Simulation summary

Crystal & Space group & Case & Functional & Remark & Highest Γ-point phonon frequency [cm^-1] \\
\hline
FeAu$_2$Ga & Fm$\bar{3}$m & - & PET-OMat-S (machine-learned potential) & not the ground state; without LO-TO splitting & 149 \\
Ba$_2$LaNbO$_6$ & C2/m & - & r2SCAN & without LO-TO splitting & 763 \\
tetratitanium heptoxide & P1 & - & r²SCAN+U & without LO-TO splitting & 759 \\
lithium tetraselenophosphate & Pmn2$_1$ & P = 6 GPa & PBEsol & without LO-TO splitting & 498 \\
MgYAu2Cd2 & P-3m1 & - & r2SCAN & without LO-TO splitting & 227 \\
LiCoC4O4 & P-43m & - & r2SCAN & without LO-TO splitting & 2052 \\
NaAgF$_6$ & R$\bar{3}$m & P = 1.5 GPa & HSE06 & without LO-TO splitting & 654 \\
Ge$_2$Se$_3$ & R$\bar{3}$m & - & LDA & without LO-TO splitting & 258 \\
TaNi7 & Fm-3m & - & MACE-MPA-0 (machine-learned potential) & without LO-TO splitting & 260 \\
AgHS & Aem2 & (100) in-plane biaxial strain of -0.75% & PET-OMat-S+D3(BJ) (machine-learned potential) & without LO-TO splitting & 2362 \\
VSe4 & C2/c & - & r²SCAN+rVV10 & without LO-TO splitting & 343 \\
Ca3Ru2O7 & Cmc21 & - & r2SCAN & without LO-TO splitting & 629 \\
MgCdPt$_2$In$_2$ & P$\bar{4}$m2 & - & PBEsol & without LO-TO splitting & 244 \\
AgCuTlInS4 & I-4 & on the lattice of AgCuTlInSe4 & r2SCAN & without LO-TO splitting & 256 \\
MgGa2Ge & P4/mmm & - & PET-OMat-S (machine-learned potential) & doubtful: it relaxed to a cell whose proportions differ from the given one's by over 8%; without LO-TO splitting & 214 \\
Mg3VO4 & P2/c & -3.6% biaxial strain in the (100) plane, other dimensions held & HSE06 & without LO-TO splitting & 651 \\